WSi$_2$ in #66 / r2SCAN / total magnetic moment per formula unit: 0.00 μB
Y$_3$CoInS$_7$ in #173 / r2SCAN (remark: another spin order may be lower) / total magnetic moment per formula unit: 2.04 μB
Ag$_{16}$In$_8$Al$_8$TeSe$_{31}$ in #1 / HSEsol / total magnetic moment per formula unit: 0.00 μB
K$_2$NaV$_6$O$_{13}$ in #12 / r2SCAN / total magnetic moment per formula unit: 0.00 μB
rock-salt YSe / r2SCAN / total magnetic moment per formula unit: 0.00 μB
NaBaSn in #44 / r2SCAN / total magnetic moment per formula unit: 0.00 μB
Ba$_4$Mg$_3$In$_2$ in #12 / r2SCAN / total magnetic moment per formula unit: 0.51 μB
MnZn$_3$ in #166 / PBEsol (remark: not the ground state) / total magnetic moment per formula unit: 2.75 μB